DFT results

Task: estimate the r²SCAN result for Ca2Ni3GaGe4 in P-4m2.
Answer: Drude plasma frequency 4.88 eV, rms band velocity at the Fermi level 6.27 ×10⁵ m/s, resistivity–mean free path product (ρλ) 13.2 ×10⁻¹⁶ Ω m², minimum plasma energy ħω_p 3.92 eV, largest principal value of ωp 5.30 eV and figure of merit ρλ along the optimal transport axis 11.4 ×10⁻¹⁶ Ω m²

Q: What does r²SCAN give for LaGa₃Ge in Cmcm?
A: The perceptual lightness L* is 84, the CIELAB a* (+ red, − green) is 1, the CIE b* is 3 and the chroma C* is 4.

Q: What does r²SCAN give for Ti₆CoNi in I4/mmm?
A: The site-averaged Co spin moment ms in atom-centred spheres is 1.31 Bohr magnetons.

Task: estimate the r²SCAN result for Nd₅O₄(TeO₃)₂Cl₃ in C2/m.
Answer: electron effective mass for density of states calculations 2.9 m₀, CB effective density of states at room temperature 1.2e+20 per cm³, energy difference between the first and second conduction bands 0.56 eV, valence-band hole effective mass 2.3 m₀, hole DOS effective mass 7.6 m₀ and effective density of states in the valence band at room temperature 5.3e+20 per cm³

Task: estimate the r²SCAN result for Ba₂Cu₂PtO₆ in R-3m (remark: has imaginary modes; without LO-TO splitting).
Answer: highest optical phonon frequency at Γ 690 1/cm

Q: What does r²SCAN give for Sr₆Nb₇O₂₁ in R-3?
A: The shear modulus G is 100 GPa, the E is 256 GPa, the Poisson's ratio is 0.28, the crystallographic density Dx is 5.54 g/cc, the incompressibility K is 194 GPa and the universal anisotropy index A^U is 0.49.

Q: What does r2SCAN+D3(BJ) give for As substituting for Te (next to 3 Ti) in TiPtTe4 in P-3m1 (1 in 16)?
A: The ΔE_sub is 0.53 eV.

Task: estimate the r²SCAN result for Sc2TiN3 in I4/mmm.
Answer: elongation ratio of the Wulff shape 1, flatness of the equilibrium crystal shape 1.02, area-averaged γ of the equilibrium crystal shape (ECS) 1.307 J m⁻², energy of formation for a particle 5 nanometres in size -1.953 eV/atom and equilibrium morphology sphericity 0.81

Task: estimate the r2SCAN+U result for KFe₂Al₃Si₂O₁₀(OH)₂ in P1.
Answer: magnetic moment 0.00 μB/atom

Task: estimate the r2SCAN+rVV10 result for C₁₉H₁₈O₂ in Cc.
Answer: E(VB) − E(VB−1) 0.02 eV

Task: estimate the r2SCAN + SOC result for Ni2RhCu in P4/mmm.
Answer: nickel orbital moment m_orb for S ∥ c 0.049 Bohr magnetons and mL(Ni) with spins along the a direction 0.045 Bohr magnetons

Q: What does r²SCAN give for Ta4N5 in I4/m?
A: The Ta 5d partial density of states at the Fermi level per eV per Ta atom is 0.27 and the N 2p partial density of states at the Fermi level per eV per N atom is 0.066.

Task: estimate the r2SCAN+rVV10 with HSE06 band edges result for interstitial Rb in Cs2Rb3Br5 in C2/m (in the growth that favours it most).
Answer: defect formation energy ΔHD,q (q = +1, EF = EV) -3.57 eV and defect formation energy ΔHD,q (q = 0, EF = EV) 1.42 eV

Task: estimate the r²SCAN result for Hf3Rh4Si4 in Immm.
Answer: imaginary part of the interband dielectric function at 3 eV 15 and imaginary part of the interband dielectric function at 5 eV 8.9

Q: What does r2SCAN+U+rVV10 give for Mg₅VCl₁₂ in C2/m?
A: The hole effective mass along [010] is 12 m₀ and the hole effective mass along the a axis is 32 m₀.

Task: estimate the PBEsol+DMFT result for TaCo₂ in Fd-3m (uniaxially strained by -4.5% along [111], zero transverse strain).
Answer: largest local d moment surviving at long times in the paramagnet 0.265 Bohr magnetons, largest equal-time local magnetic moment of any d shell 1.464 Bohr magnetons and quasiparticle mass renormalization 1.338

Q: What does HSE06 give for a random alloy of MoS0.486Se1.514 in R3m?
A: The calculated band-gap energy (incl. SOC) is 1.41 eV, the calculated minimum vertical gap between the valence and conduction bands is 1.95 eV and the calculated bowing constant of the band gap is 0.01 eV.

Q: What does r²SCAN give for Zr2Ni3CuGa2 in P3m1?
A: The elastic stiffness constant C11 is 272 GPa, the elastic stiffness constant C12 is 119 GPa, the elastic stiffness constant C13 is 94.9 GPa, the elastic stiffness constant C33 is 265 GPa, the elastic stiffness constant C44 is 66.3 GPa and the elastic stiffness constant C14 is 1.8 GPa.

Task: estimate the r2SCAN+rVV10 result for C10H6N4O4 in P21/c.
Answer: energy above the convex hull 499 meV/atom, cohesive energy 5.10 eV/atom and crystallographic density Dx 1.68 g/cc

Task: estimate the r2SCAN+rVV10 result for cubic cobalt aluminide (110) on top of cubic PtAl (110).
Answer: W_sep 3.60 J m⁻², minimum distance across the interface d_min 2.39 Å and contact potential difference Φ(CoAl) − Φ(PtAl) 0.0938 eV

Q: What does r²SCAN give for the 197Au Mössbauer spectrum of La₄AuIn₁₂ in Im-3m?
A: The quadrupole splitting (QS) at the Au site is 0.00 mm/s.

Q: What does r²SCAN give for VPdPtAu in P4mm?
A: The enthalpy of formation is -0.32 eV/atom.

Q: What does PBEsol give for calcium pyrovanadate in P-1 (under biaxial strain of +2% in the (001) plane)?
A: The E_strain is 5.256 meV/atom and the mean in-plane normal stress in the tension-positive convention is 3.148 GPa.

Q: What does r²SCAN give for TiSnS₂ in R-3m?
A: The calculated band-gap energy (incl. SOC) is 0.00 eV.

Q: What does r2SCAN+U+rVV10 give for V(NH₃)₃F₃ in P2₁/c?
A: The energy above the convex hull is 0.0 meV/atom and the crystallographic density Dx is 2.01 g/cc.

Q: What does r²SCAN give for La2ZnIn3 in Fmmm?
A: The unscreened plasma energy of the conduction electrons is 3.13 eV, the smallest eigenvalue of the unscreened plasma frequency tensor is 3.05 eV, the lowest plasmon energy is 11.88 eV, the −ε′/ε″ (633 nm) is 0.20, the solar absorptance αs (opaque) is 46 % and the visible light transmittance of a 10 nm film is 30 %.

Q: What does r²SCAN give for Ir5Al6 in Immm?
A: The N(EF) is 0.23 per eV per atom.

Q: What does r2SCAN+rVV10 give for ordered MgTe₀.₅S₀.₅ in R3m?
A: The electron effective mass for density of states calculations is 0.26 m₀, the CB effective density of states at room temperature is 3.4e+18 per cm³, the energy difference between the first and second conduction bands is 2.33 eV, the valence-band hole effective mass is 0.95 m₀, the hole DOS effective mass is 2.7 m₀ and the effective density of states in the valence band at room temperature is 1.1e+20 per cm³.

Q: What does PBEsol give for ordered Sr₀.₅Ca₀.₅Pt₂Sb₂ in P4mm ((1+1) SL)?
A: The enthalpy of formation is -0.74 eV/atom.

Q: What does MACE-MPA-0 (machine-learned potential) give for Nb₃MoRu₂ in P4/mmm?
A: The enthalpy of formation is -0.20 eV/atom.

Q: What does SevenNet-0+D3(BJ) (machine-learned potential) give for Ca₂CdO₃ in P-3m1?
A: The mean atomic volume is 13.6 Å^3/atom.

Q: What does r²SCAN give for Li₂La₂Si₃ in Cmcm?
A: The compression modulus is 66 GPa.